Hf1 Se2 Sn1 Te2 (Pm, No. 6) by rev-vdW-DF2 → unit cell volume 174.9 Å³, number of formula units Z 1